DFT-r2SCAN run on La2Ti2O7 (C2/m) finished: shear modulus = 25.6 GPa, Young's modulus = 70.3 GPa, Poisson ratio = 0.37, density = 4.44 g/cm³, hydrostatic bulk modulus = 81.4 GPa, universal anisotropy index = 4.6; vs measured: La2Ti2O7 (P21): density 5.6 g/cm³
DFT-r2SCAN run on AgPbSbS3 (P21/c) finished: calculated least direct gap = 1.48 eV, calculated band gap with spin-orbit coupling = 1.18 eV; vs measured: band gap 1.5 eV (freieslebenite)
DFT-r2SCAN run on IrB3 (10-10) (P63/mmc) finished: work function = 4.72 eV
vdW-DF3-opt1 run on Pd5ZnSe (P4/mmm) (remark: doubtful: it includes the strain energy of another functional's geometry) finished: formation energy = -0.31 eV per atom
DFT-r2SCAN run on LiCa2InO4 (P2/m) finished: volume = 12.3 Å³ per atom
DFT-r2SCAN run on Mg3Ag2Zn3 (Pmmm) finished: formation energy = -0.10 eV per atom
DFT-r2SCAN run on LiSc8(NH)(NH2)3F20 (P1) finished: formation energy = -3.09 eV per atom
DFT-r2SCAN run on CsCu3O2 (P-3m1), at 300 K finished: lattice thermal conductivity = 1.3 W/(m K), isotopically pure lattice thermal conductivity = 1.3 W/(m K), lattice thermal conductivity in 100 nm grains = 1.2 W/(m K), lattice thermal diffusivity = 0.76 mm²/s, isochoric heat capacity = 1.67 MJ/(m³ K), heat capacity weighted anharmonic linewidth percent of frequency = 3.8
r2SCAN + SOC run on rock-salt CsF (Fm-3m), holes finished: Seebeck coefficient at 600 K (doping 1e+18 per cm³) = 855 μV/K, Seebeck coefficient at 600 K (doping 1e+19 per cm³) = 657 μV/K, Seebeck coefficient at 600 K (doping 1e+20 per cm³) = 459 μV/K, Seebeck coefficient at 600 K (doping 1e+21 per cm³) = 266 μV/K
PET-OMAD-S (machine-learned potential) run on Cu3AgIn (Cm), at 10 GPa (remark: doubtful: it relaxed to a cell whose proportions differ from the given one's by over 8%) finished: volume = 13.3 Å³ per atom
DFT-r2SCAN run on Sr2PdPt3Ge4 (P-4m2) finished: width of hyperbolic range = 0.00 eV, mean interband ε2 from 800 to 2500 nm = 39
r2SCAN+U run on Sr4Fe4O11 (Cmmm), Fe and Sr on each other's sites, charge: 0 finished: energy to exchange two nearby atoms = 3.94 eV
r2SCAN+rVV10 with HSE06 band edges run on R-3m CaCN2(01-12) on R-3m CdCN2(01-12) finished: valence offset (film less substrate) = -0.357 eV, conduction offset (film less substrate) = 0.900 eV
DFT-r2SCAN run on Sc4SiTe2S (P2/m) finished: nearest neighbours (Sc–Si) = 2.64 Å, nearest neighbours (Sc–S) = 2.66 Å, nearest neighbours (Sc–Te) = 2.95 Å
r2SCAN + SOC run on Sr6TeSe3S2 (C2/m), holes finished: Seebeck coefficient at 600 K (doping 1e+18 per cm³) = 553 μV/K, Seebeck coefficient at 600 K (doping 1e+19 per cm³) = 357 μV/K, Seebeck coefficient at 600 K (doping 1e+20 per cm³) = 177 μV/K, Seebeck coefficient at 600 K (doping 1e+21 per cm³) = 54 μV/K
HSEsol run on Zr2Ir2NiCuAl2 (P-4m2), neutral Ir-on-Al antisite, 32-atom cell finished: density of states within about 0.4 eV of the Fermi level = 0.436 states/eV per atom
DFT-r2SCAN run on Na7Sr8Mn8SnH48 (001) (Cm) (remark: may be polar) finished: surface energy = 0.38 J/m²
DFT-r2SCAN run on SnTa2O6 (C2) finished: formation energy = -2.65 eV per atom
GW (G0W0@r2SCAN) run on Sr3Al3Ge2SbO14 (P321) finished: calculated band gap = 6.58 eV
DFT-r2SCAN run on Ba2YInO5 (Cmc21) finished: vibrational free energy (50 K) = 47 meV/atom, vibrational free energy (100 K) = 44 meV/atom, vibrational free energy (200 K) = 30 meV/atom, vibrational free energy (298 K) = 7 meV/atom, vibrational free energy (600 K) = -104 meV/atom, vibrational free energy (1000 K) = -309 meV/atom
r2SCAN+U+rVV10 run on CrVF7 (P-1) finished: volume = 11.6 Å³ per atom
DFT-r2SCAN run on LiMgFeO3 (Imm2), -1.5% uniaxial strain along [001] finished: calculated band gap = 1.42 eV
r2SCAN+rVV10 run on Rb2MgTlSb2 (Ibam) finished: field gradient Vzz (Rb) = -0.70 ×10²¹ V/m², field gradient's asymmetry (Rb) = 0.28, quadrupole coupling size (Rb) = 2.25 MHz, highest NQR line (Rb) = 1.14 MHz, field gradient Vzz (Mg) = 0.31 ×10²¹ V/m², field gradient's asymmetry (Mg) = 0.12
DFT-r2SCAN run on AgHg2GaF8 (C2/m) finished: field gradient Vzz (Ag) = 10.7 ×10²¹ V/m², field gradient's asymmetry (Ag) = 0.79, field gradient Vzz (Ga) = 4.02 ×10²¹ V/m², field gradient's asymmetry (Ga) = 0.40, quadrupole coupling size (Ga) = 16.6 MHz, highest NQR line (Ga) = 8.53 MHz